Simulation summary

Crystal, Space group, Case, Theory, Remark, Result
(0001)-oriented rhombohedral TlAsO3 surface, R-3, -, band alignment in G0W0 (on r2SCAN's bands), -, surface ionisation energy by G0W0 6.02 eV; surface electron affinity by G0W0 2.04 eV
SrBi2O6, P-31m, (0001) surface, band alignment in G0W0 (on r2SCAN's bands), about 1.9 eV more on a face of like energy, surface ionisation energy by G0W0 6.76 eV; surface electron affinity by G0W0 at the most stable face 3.65 eV
(001)-oriented triclinic BeLiBO3 surface, P-1, -, band alignment in G0W0 (on r2SCAN's bands), -, surface ionisation energy by G0W0 8.97 eV; surface electron affinity by G0W0 -0.93 eV